Simulation summary

PBEsol+SOC gives HfPtVS6 (#149) (remark: another spin order may be lower) a net moment per formula unit of 1.00 μB.
r2SCAN predicts that Mn2FeCo2 (#139) has a net moment per formula unit of 0.00 μB.
PBEsol gives SrCu2NiF8 (#10) (remark: not the ground state) a net moment per formula unit of 4.00 μB.
r2SCAN+rVV10 gives BaZr2SbTe5 (#44) a net moment per formula unit of 0.00 μB.
r2SCAN gives Cr2Fe5 (#139) a net moment per formula unit of 0.00 μB.
r2SCAN gives NaPdSi (P4/nmm) a net moment per formula unit of 0.00 μB.
r2SCAN predicts that Al2IrO6 (#136) has a net moment per formula unit of 0.00 μB.
r2SCAN gives ThNiAs2 (P4/nmm) (remark: the magnetic order is undecided) a net moment per formula unit of 0.26 μB.
HSE06 gives β-NaFeO2-type lithium indium diselenide a net moment per formula unit of 0.00 μB.
r2SCAN+rVV10 gives TiSi6(BH4)4F24 (#5) a net moment per formula unit of 0.00 μB.
r2SCAN gives Ru3Ga2Al (#123) a net moment per formula unit of 0.00 μB.
r2SCAN+rVV10 gives La2AgAs (#63) a net moment per formula unit of 0.3 μB.
r2SCAN gives Ce11BiO24 (#10) a net moment per formula unit of 0.00 μB.
r2SCAN gives AgMnNbO4 (#91) a net moment per formula unit of 0.00 μB.
r2SCAN gives InTa2Se4 (#44) a net moment per formula unit of 0.00 μB.
r2SCAN gives Tb6OsO12 (R-3) (remark: 4f moments left out; the magnetic order is undecided) a net moment per formula unit of 2.00 μB.
r2SCAN+rVV10 predicts that InGe2Sb (I-42d) has a net moment per formula unit of 0.00 μB.
r2SCAN predicts that LiMgRhSi (#216) has a net moment per formula unit of 0.00 μB.
r2SCAN+rVV10 predicts that Eu4Sb2O (#139) has a net moment per formula unit of 28.0 μB.
r2SCAN gives klockmannite CuSe (P63/mmc) a net moment per formula unit of 0.00 μB.
r2SCAN+rVV10 gives Al3Si4Sb3 (#7) a net moment per formula unit of 0.00 μB.
r2SCAN+rVV10 predicts that HfZr3O (#146) has a net moment per formula unit of 0.00 μB.
PBEsol gives NaRhIrP (#63) a net moment per formula unit of 0.00 μB.
HSE06 gives Cd3IrO6 (#206) a net moment per formula unit of 0.00 μB.